crystal; space group; theory; result
MoPd2; P2/m, monoclinic; r²SCAN; "unit cell volume 179.6 Å³; number of atoms in the cell 12; volume per atom 14.97 Å³"
HgWO4; P-421m, tetragonal; r²SCANh; unit cell volume (12 atoms) 159.8 Å³
BaAlPb; P-6m2; PET-MAD-S 1.6 (machine-learned potential); "unit cell volume (Z = 1) 101.5 Å³; volume per atom 33.82 Å³"
Zr4Ta4ZnAu3; I4mm, tetragonal; MACE-MPA-0 (machine-learned potential); "unit cell volume (Z = 2) 461.8 Å³; volume per atom 19.24 Å³"
Ho3Ni3Sb4; I-43d, cubic; PBE; "unit cell volume 844.8 Å³; number of atoms in the cell 40"
Mo8Co5Ir3; Fmm2; SevenNet-0 (machine-learned potential); unit cell volume (Z = 4) 881.9 Å³
Cr2O3; R-3c; PBEsol; unit cell volume (hexagonal axes, Z = 6) 280.5 Å³
La3SnS6; Cmc21; r²SCAN+rVV10; "unit cell volume 1061 Å³; number of formula units Z 4; volume per atom 26.52 Å³"
Ga2CuGeO5; P3m1, trigonal; rev-vdW-DF2; "unit cell volume 99.14 Å³; number of atoms in the cell 9; volume per atom 11.02 Å³"
Si2HfCN2; P3m1, trigonal; PBE; "unit cell volume 134.5 Å³; number of atoms in the cell 12"
CaPd3Si2; P6/mmm, hexagonal; PBEsol; unit cell volume (6 atoms) 100.4 Å³
Mg3CdZn2Se6; P3m1; PBEsol; "unit cell volume 302.1 Å³; number of formula units Z 1"
D88 Ti5Si3; -; r²SCAN+rVV10; "unit cell volume 243.8 Å³; number of atoms in the cell 16"
MoB; Pnma, orthorhombic; PBEsol; unit cell volume (8 atoms) 81.61 Å³
Lu3O4I; P4/mmm, tetragonal; r²SCAN; unit cell volume (8 atoms) 136.2 Å³
PdIn2F6; Fm-3m, cubic; PBEsol; "unit cell volume 612.5 Å³; number of atoms in the cell 36"